[r²SCAN] silicon diarsenide (Pnma): total magnetic moment per formula unit = 0.00 μB
[r2SCAN+rVV10] SrEu(CO3)2 (R-3) (remark: the magnetic order is undecided): magnetic moment per formula unit = 7.0 μB